Calculated properties

1. LaMg₂Sb₂ (lanthanum magnesium antimonide) (P3̄m1, no. 164): Eliashberg theory (on r2SCAN's linear response, with PBEsol's spin-orbit correction) γ (r2SCAN, with SOC correction if any) 6.77 mJ/(mol K²), anisotropic Eliashberg Tc with the r2SCAN functional (incl. SOC correction, if any) 0.4 K, electron-phonon coupling constant 0.44, Tc (isotropic Migdal–Eliashberg) 0.4 K, London magnetic penetration depth of the defect-free crystal (r2SCAN plus any SOC correction) 74 nm, ξ0 (clean limit, r2SCAN + any SOC correction) 1442 nm
2. Na₂U(PO₄)₂ (P3̄, no. 147): r2SCAN+U O 2p PDOS per atom integrated over occupied states 5.0, O 2p-band center vs. VBM (occupied states) -4.05 eV
3. Sc-Hf-W compound ScHfW₄ (F4̄3m, no. 216): DFT-r2SCAN density of states at the Fermi energy 0.62 per eV per atom
4. ordered ReSe₀.₅Te₁.₅ (P1̄, no. 2): SevenNet-0+D3(BJ) (machine-learned potential) (remark: without LO-TO splitting) highest optical phonon frequency at Γ 250 cm⁻¹
5. Mg₂NbN₃ (magnesium niobium nitride) (C2/c, no. 15), Mg_Nb: r2SCAN with HSE06 band edges zero-phonon line for electron capture in charge state -2 1.31 eV, Franck–Condon shift for electron capture at charge -2 0.52 eV, mean energy of the phonons coupled to electron capture by a center of charge -2 63 meV, lower bound on the Huang–Rhys factor S for electron capture in charge state -2 8.3, luminescence peak if a centre of charge -2 captures an electron radiatively 0.79 eV
6. Sc8CuC4 (I4/m): DFT-r2SCAN real part of the dielectric function at 633 nm 3.9, imaginary part of the dielectric constant at a wavelength of 633 nm 10
7. ZrNiRhGa (I-4m2): DFT-r2SCAN shortest Ni–Ga distance 2.72 Å, shortest Zr–Ni distance 2.72 Å, shortest Zr–Rh distance 2.72 Å
8. Ti₂Nb₃Ge₃ (titanium niobium germanide) (Cmcm, no. 63): DFT-r2SCAN D_calc 7.55 g/cm^3
9. Mn₂Ge (manganese germanide) (I4/mmm, no. 139): DFT-r2SCAN shortest Mn–Ge distance 2.54 Å
10. Mn-Fe-Ni compound MnFe₃Ni (R3m, no. 160), (112̄0) slab, film thickness 7.3 Å: DFT-r2SCAN (remark: doubtful) E_vac − EF 3.97 eV
11. La₃Ga₄Cl (lanthanum gallium chloride) (I4/mcm, no. 140): HSE06+SOC carrier concentration n = p in the undoped material at 300 K 9.2e+20 per cm³, carrier concentration n = p in the undoped material at 600 K 9.7e+20 per cm³, carrier concentration n = p in the undoped material at 900 K 1e+21 per cm³
12. SrScS2 (R-3m): DFT-r2SCAN (remark: metallic, and in good metals electrons carry most of the heat) Pugh's ratio B/G 1.50, P-wave velocity VP 6.18 km/s, transverse speed of sound 3.67 km/s, mean sound speed 4.07 km/s, θD 434 K, minimum lattice thermal conductivity κ_min 0.96 W/(m K)